{"compound": "α-Ti3SiC2(0001)/orthorhombic InGaN2(100) [wurtzite (11-20)] contact", "method": "r²SCAN+rVV10 with HSE06 band edges", "remark": "this method failed a lab check: a barrier's change between two metals on one substrate", "n-type barrier height [eV]": -0.18, "p-type barrier height [eV]": 1.77}
{"compound": "Sr2CaAg2 intermetallic", "space_group": "P4/mbm", "method": "BEEF-vdW", "density of states N(E) averaged over approximately E_F ± 0.4 eV [states/eV per atom]": 0.675}
{"compound": "Na4TlIn3O8 (sodium thallium indium oxide)", "space_group": "R-3m", "method": "r²SCAN shifted to the HSE06 gap", "n_∞": 1.93, "ε_inf": 3.72, "index of refraction at 589 nm": 1.99, "long-wavelength Δn": 0.090, "birefringence (λ = 589 nm)": 0.099, "ν_d": 20}
{"compound": "Ta2ZrTiN4", "space_group": "Cmmm", "system": "on the lattice of Hf2ZrTiN4", "method": "r²SCAN-L", "remark": "doubtful: the k-mesh, or the interpolation on it, may be too coarse", "density of states N(E) averaged over approximately E_F ± 0.2 eV [states/eV per atom]": 0.424}
{"compound": "α-CuInSe2", "system": "point defect In_{Se}, Δμ at the growth limit of lowest defect ΔH_f", "method": "r²SCAN with HSE06 band edges", "formation energy with the Fermi level at midgap [eV]": 1.76}
{"compound": "Ca2Ir3ZnSi4", "space_group": "P-4m2", "system": "193Ir Mössbauer spectrum", "method": "r2SCAN", "mean isomer shift δ with respect to metallic iridium [mm/s]": 1.14}
{"compound": "PtB (platinum boride)", "space_group": "I4/mmm", "system": "under +1.8% shear between [110] and [001]", "method": "r2SCAN", "nearest-neighbor distance averaged over all atoms [angstrom]": 1.935, "minimum first-shell coordination distance d_min of B [angstrom]": 1.707, "longest B–X distance (X = first-shell neighbor) [angstrom]": 1.707}
{"compound": "Cs4SnGe3Cl12", "space_group": "Im-3m", "method": "r²SCAN+rVV10 shifted to the HSE06 gap", "n_∞": 2.33, "ε_inf": 5.45, "index of refraction at 589 nm": 2.52, "photon energy hν at the 1 per micron onset of direct absorption [eV]": 1.21, "calculated blueshift of the absorption onset from the bandgap [eV]": 0.03, "photon energy hν at the 10 per micron onset of direct absorption [eV]": 2.29}
{"compound": "NaC2O2", "space_group": "P21/c", "method": "r2SCAN", "electron occupation of the 2p subshell per carbon atom": 2.2, "DOS-weighted average of E − E_VBM over occupied C 2p states [eV]": -6.31, "electron occupation of the 2p subshell per oxygen atom": 4.8, "DOS-weighted average of E − E_VBM over occupied O 2p states [eV]": -4.40}
{"compound": "BaAuO2 (barium gold oxide)", "space_group": "P63/mmc", "method": "r2SCAN", "luminous transmittance T_lum for a 10 nm thin film [%]": 70, "spectral width of the indefinite-permittivity range [eV]": 0.17, "⟨ε_2^inter⟩ (800–2500 nm)": 0.38}
{"compound": "La2Cu3AuAs4", "space_group": "P-4m2", "method": "r2SCAN", "shortest Cu–As bond length [angstrom]": 2.38, "shortest Au–As bond length [angstrom]": 2.63, "shortest La–As bond length [angstrom]": 3.25}
{"compound": "GdMgIn intermetallic", "space_group": "P-62m", "system": "(11-21) surface plane", "method": "r2SCAN", "remark": "on the MgIn side of (11−21), O next to Gd and Mg, H to Gd and In", "r2SCAN energy of H2O fragments coadsorbed on neighboring sites [eV]": -2.60}
{"compound": "Ca2Fe2O5 (calcium iron oxide)", "space_group": "Pnma", "method": "r²SCAN+U", "rms displacement u_rms of Ca along [100] at T = 298 K [angstrom]": 0.101, "rms displacement u_rms of Ca along [010] at T = 298 K [angstrom]": 0.078, "298 K rms displacement ⟨u_c²⟩^(1/2) of calcium atoms [angstrom]": 0.084, "rms displacement u_rms of Fe along [100] at T = 298 K [angstrom]": 0.068, "rms displacement u_rms of Fe along [010] at T = 298 K [angstrom]": 0.078, "298 K rms displacement ⟨u_c²⟩^(1/2) of iron atoms [angstrom]": 0.068}
{"compound": "SrTl2Po2", "space_group": "R-3m", "method": "r²SCAN shifted to the HSE06 gap with spin–orbit coupling", "refractive index for 589 nm light polarised normal to the c axis": 4.21, "index of refraction for c-polarized light (589 nm)": 4.06}
{"compound": "CaTeO3", "space_group": "P21", "method": "r2SCAN", "conduction-band density-of-states effective mass [m₀]": 3.2, "300 K effective density of conduction-band states N_C [cm^-3]": 1.4e+20, "energy difference between the first and second conduction bands [eV]": 0.44, "effective mass (holes) [m₀]": 5.3, "m_h* (DOS) [m₀]": 4.1, "N_v at 300 K [cm^-3]": 2.1e+20}
{"compound": "Ti9Zn2Ga intermetallic", "space_group": "P4/mmm", "method": "r2SCAN", "magnitude of C_Q(Ga) [MHz]": 2.29, "highest NQR transition frequency for Ga [MHz]": 1.15}
{"compound": "ordered Mg0.5Cd0.5Se", "space_group": "I-42d", "method": "r²SCAN+rVV10", "E_above_hull [meV/atom]": 13, "cohesive energy [eV/atom]": 3.22, "crystallographic density D_x [g/cm³]": 4.50}
{"compound": "MgThN2", "space_group": "Pnma", "method": "r²SCAN shifted to the HSE06 gap", "calculated blueshift of the absorption onset from the bandgap [eV]": 0.93, "photon energy hν at the 10 per micron onset of direct absorption [eV]": 3.11, "direct absorption coefficient at 589 nm [per μm]": 1.1, "theoretical maximum power conversion efficiency of a 0.5 μm thick solar cell from direct absorption [%]": 16.8}
{"compound": "La2CrVS6 (lanthanum chromium vanadium sulfide)", "space_group": "P21/c", "method": "r2SCAN", "dE_g/dP [meV/GPa]": -13.4, "calculated slope of E_g versus the natural logarithm of volume [eV]": 1.15, "calculated slope of the minimum direct gap vs. ln(V/V_0) [eV]": 1.15, "logarithmic derivative of the magnetic moment with respect to volume": 0.33, "modulus of hydrostatic compression [GPa]": 85.6}
{"compound": "MgYAg6", "space_group": "C2/m", "system": "neutral Ag vacancy (next to 8 Ag, 1 Mg and 3 Y), 32-atom cell", "method": "PBEsol", "density of states N(E) averaged over approximately E_F ± 0.4 eV [states/eV per atom]": 0.405}
{"compound": "C17H12Br2N4O2S", "space_group": "P-1", "method": "r²SCAN+rVV10", "average Bader volume per C atom [Å3]": 9.8, "average Bader volume per H atom [Å3]": 5.9, "average Bader volume per O atom [Å3]": 17.6, "average Bader volume per N atom [Å3]": 12.5, "average Bader volume per S atom [Å3]": 23.7, "average Bader volume per Br atom [Å3]": 36.6}
{"compound": "CeZnSbO", "space_group": "P4/nmm", "method": "r2SCAN", "g(E_F) [per eV per atom]": 0.030}
{"compound": "YHfOF5", "space_group": "Pmc21", "method": "r2SCAN", "net magnetic moment μ [μB per atom]": 0.00}
{"compound": "Ti4Mn3Ru intermetallic", "space_group": "Pmmm", "method": "MVS", "remark": "doubtful", "net magnetic moment μ [μB per atom]": 0.35}